First-principles data

[r2SCAN+rVV10] GaAlS3 (R3m): net moment per formula unit = 0.00 μB
[DFT (r2SCAN)] Ca2C (No. 12): total spin moment = 0.00 μB/formula unit
[DFT (r2SCAN)] Sc3TaFe8 (R3m): total moment μ_tot = 14.08 μB per formula unit
[DFT (r2SCAN)] CuSi2P3 (Cc): magnetic moment = 0.00 μB/formula unit
[DFT (r2SCAN)] Tb5GeSi2 (No. 140) (remark: 4f moments left out; the magnetic order is undecided): total magnetic moment per formula unit = 1.39 μB
[DFT (r2SCAN)] La3CoIn (C2/m): total magnetic moment = 0.00 μB per formula unit
[DFT (r2SCAN)] Ba3Sn2 (No. 96): magnetic moment = 0.00 μB per formula unit
[DFT-PBE] CrFeCo2P2 (No. 189) (remark: another spin order may be lower): total spin moment = 3.50 μB per formula unit